First-principles data

Task: estimate the DFT-r2SCAN result for Hg2Zn2Se3Te (space group Cm) (on the lattice of Cd2Zn2Se3Te).
Answer: wavenumber of the lowest-lying optical phonon at the Brillouin zone centre (negative if imaginary) 19.20 cm⁻¹

Q: What does DFT-PBEsol give for Cd2Ti (space group No. 129)?
A: The wavenumber of the lowest-lying optical phonon at the Brillouin zone centre (negative if imaginary) is 42.69 cm⁻¹, the phonon contribution to the basal-plane electrical resistivity at 300 K is 17.80 uOhm cm, the phonon-induced electrical resistivity in the c direction at 300 K is 29.05 uOhm cm, the electron-phonon mass enhancement parameter λ is 0.460 and the electron MFP at 300 K is 9.671 nm.

Task: estimate the DFT-PBEsol result for Mo2VN3 (space group No. 155).
Answer: wavenumber of the lowest-lying optical phonon at the Brillouin zone centre (negative if imaginary) 254.1 cm⁻¹, phonon contribution to the basal-plane electrical resistivity at 300 K 13.77 uOhm cm, phonon-induced electrical resistivity in the c direction at 300 K 10.13 uOhm cm, electron-phonon mass enhancement parameter λ 0.499 and electron MFP at 300 K 6.106 nm

Task: estimate the PET-OMAD-S (machine-learned potential) result for Pt2Mo-type VNi2 (space group Immm) (-1.6% biaxial strain in the (001) plane).
Answer: wavenumber of the lowest-lying optical phonon at the Brillouin zone centre (negative if imaginary) 199.1 cm⁻¹

Q: What does PET-OMat-S (machine-learned potential) give for Al5PSb4 (space group No. 160)?
A: The wavenumber of the lowest-lying optical phonon at the Brillouin zone centre (negative if imaginary) is 38.39 cm⁻¹.

Task: estimate the Stillinger-Weber (force field) result for ZnCd3Se3Te (space group No. 8) (at 3 GPa).
Answer: wavenumber of the lowest-lying optical phonon at the Brillouin zone centre (negative if imaginary) 65.85 cm⁻¹

Task: estimate the DFT-r2SCAN result for Al5PAs4 (space group No. 44).
Answer: wavenumber of the lowest-lying optical phonon at the Brillouin zone centre (negative if imaginary) 81.60 cm⁻¹, lattice thermal conductivity at 300 K, averaged over x, y and z 51.89 W/mK and Tr(κ_L)/3 at 300 K with zero isotopic mass variance 51.89 W/mK

Task: estimate the SevenNet-0 (machine-learned potential) result for GaInMg5 (space group No. 123).
Answer: wavenumber of the lowest-lying optical phonon at the Brillouin zone centre (negative if imaginary) 66.27 cm⁻¹

Task: estimate the DFT-PBEsol result for CdAl4As4Te (space group R3m).
Answer: wavenumber of the lowest-lying optical phonon at the Brillouin zone centre (negative if imaginary) 27.47 cm⁻¹

Q: What does DFT-PBEsol give for pyrite-type MgSe2?
A: The wavenumber of the lowest-lying optical phonon at the Brillouin zone centre (negative if imaginary) is 71.04 cm⁻¹, the lattice thermal conductivity at 300 K, averaged over x, y and z is 5.674 W/mK and the Tr(κ_L)/3 at 300 K with zero isotopic mass variance is 6.092 W/mK.

Task: estimate the DFT-PBEsol result for TiLiNO (space group No. 59).
Answer: wavenumber of the lowest-lying optical phonon at the Brillouin zone centre (negative if imaginary) 115.8 cm⁻¹

Q: What does DFT-PBEsol give for Pd3Mg2Ca (space group No. 123)?
A: The wavenumber of the lowest-lying optical phonon at the Brillouin zone centre (negative if imaginary) is 78.12 cm⁻¹.

Q: What does GAM give for GaAl3P2Sb2 (space group R3m) (+1.2% shear strain between [11-20] and [1-100])?
A: The wavenumber of the lowest-lying optical phonon at the Brillouin zone centre (negative if imaginary) is 49.58 cm⁻¹.

Q: What does DFT-r2SCAN give for Ca4N2ClI (space group No. 187)?
A: The wavenumber of the lowest-lying optical phonon at the Brillouin zone centre (negative if imaginary) is 63.57 cm⁻¹.

Q: What does DFT-PBEsol give for hafnium silicate (space group No. 186)?
A: The wavenumber of the lowest-lying optical phonon at the Brillouin zone centre (negative if imaginary) is 17.45 cm⁻¹.

Task: estimate the PET-MAD-S 1.6 (machine-learned potential) result for ZnCa2F6 (space group No. 164).
Answer: wavenumber of the lowest-lying optical phonon at the Brillouin zone centre (negative if imaginary) -184.1 cm⁻¹

Task: estimate the DFT-PBEsol result for CoSrNa2O4 (space group No. 82).
Answer: wavenumber of the lowest-lying optical phonon at the Brillouin zone centre (negative if imaginary) 112.5 cm⁻¹

Q: What does DFT-PBEsol give for PdSrH6 (space group No. 166) (-1.5% uniaxial strain along [0001])?
A: The wavenumber of the lowest-lying optical phonon at the Brillouin zone centre (negative if imaginary) is 92.84 cm⁻¹, the average electronic part of the relative permittivity is 6.066, the isotropically averaged refractive index n(λ → ∞) is 2.463 and the extraordinary minus ordinary refractive index is 0.103.

Task: estimate the SevenNet-l3i5 (machine-learned potential) result for Zn7S4TeSe2 (space group No. 8).
Answer: wavenumber of the lowest-lying optical phonon at the Brillouin zone centre (negative if imaginary) 38.40 cm⁻¹

Q: What does DFT-HSE06 give for LuTaO4 (space group Cmc21)?
A: The wavenumber of the lowest-lying optical phonon at the Brillouin zone centre (negative if imaginary) is 70.00 cm⁻¹.

Q: What does DFT-r2SCAN give for D022 vanadium trialuminide (+1.6% uniaxial strain along [100], other dimensions held)?
A: The wavenumber of the lowest-lying optical phonon at the Brillouin zone centre (negative if imaginary) is 224.7 cm⁻¹.

Task: estimate the vdW-DF3-opt1 result for hexagonal graphite (carbon).
Answer: wavenumber of the lowest-lying optical phonon at the Brillouin zone centre (negative if imaginary) 48.30 cm⁻¹

Task: estimate the DFT-r2SCAN result for MoSr2O5 (space group No. 5) (at 6 GPa).
Answer: wavenumber of the lowest-lying optical phonon at the Brillouin zone centre (negative if imaginary) 128.2 cm⁻¹

Q: What does DFT-HSE06 give for Cu2Ag2Sr3P4 (space group No. 164)?
A: The wavenumber of the lowest-lying optical phonon at the Brillouin zone centre (negative if imaginary) is 27.12 cm⁻¹.

Q: What does DFT-r2SCAN give for Ta10MoW (space group C2/m) (+0.75% biaxial strain in the (001) plane)?
A: The wavenumber of the lowest-lying optical phonon at the Brillouin zone centre (negative if imaginary) is 64.65 cm⁻¹.

Task: estimate the DFT-PBEsol result for CsNaK2I4 (space group P2/m).
Answer: wavenumber of the lowest-lying optical phonon at the Brillouin zone centre (negative if imaginary) 24.38 cm⁻¹, average electronic part of the relative permittivity 3.048 and isotropically averaged refractive index n(λ → ∞) 1.746

Task: estimate the DFT-r2SCAN result for AgCu3Cs4 (space group No. 25) (+1% biaxial strain in the (001) plane).
Answer: wavenumber of the lowest-lying optical phonon at the Brillouin zone centre (negative if imaginary) 14.00 cm⁻¹

Task: estimate the DFT-r2SCAN result for Zn3HgSe3Te (space group No. 160).
Answer: wavenumber of the lowest-lying optical phonon at the Brillouin zone centre (negative if imaginary) 23.63 cm⁻¹

Q: What does PET-MAD-S 1.6 (machine-learned potential) give for CdHg6S7 (space group R3m)?
A: The wavenumber of the lowest-lying optical phonon at the Brillouin zone centre (negative if imaginary) is 13.55 cm⁻¹.

Q: What does DFT-r2SCAN give for InZnIrZr (space group No. 216) (+2% uniaxial strain along [110], other dimensions held)?
A: The wavenumber of the lowest-lying optical phonon at the Brillouin zone centre (negative if imaginary) is 85.51 cm⁻¹.

Q: What does DFT-r2SCAN give for Au5Mn (space group No. 189) (+2.25% shear strain between [0001] and [1-100])?
A: The wavenumber of the lowest-lying optical phonon at the Brillouin zone centre (negative if imaginary) is 48.41 cm⁻¹.

Task: estimate the DFT-r2SCAN result for OsBiSb (space group Pmn21).
Answer: wavenumber of the lowest-lying optical phonon at the Brillouin zone centre (negative if imaginary) 69.71 cm⁻¹, lattice thermal conductivity at 300 K, averaged over x, y and z 15.58 W/mK and Tr(κ_L)/3 at 300 K with zero isotopic mass variance 15.77 W/mK